First-principles data

With DFT (LDA), we obtain for Mg3N2 [P63/mmc] (-2.25% biaxial strain in the (0001) plane) a strain energy of 13.03 meV atom⁻¹ and a half-trace of the in-plane stress tensor (compression negative) of -7.707 GPa.
Calculations on Cu2CdSnTe4 [#121] (+2.25% uniaxial strain along [100], other dimensions held) with PET-MAD-S 1.6 (machine-learned potential) yield a strain energy of 2.793 meV atom⁻¹ and a σ (uniaxial, tension positive) of 1.321 GPa.